Simulation summary

[DFT-r2SCAN] TaMn2Pt (space group P4/mmm): energy above the convex hull = 98 meV/atom, energy of cohesion = 5.40 eV atom⁻¹, D(EF) = 0.48 per eV per atom, bare Sommerfeld coefficient = 4.48 mJ/(mol K²), volumetric mass density = 13.75 g/cc, SOC-corrected formation energy = -0.379 eV atom⁻¹
[DFT-r2SCAN] TaAl5 (space group P6322): energy above the convex hull = 61 meV/atom, energy of cohesion = 4.50 eV atom⁻¹, D(EF) = 0.54 per eV per atom, bare Sommerfeld coefficient = 7.68 mJ/(mol K²), volumetric mass density = 5.48 g/cc, SOC-corrected formation energy = -0.185 eV atom⁻¹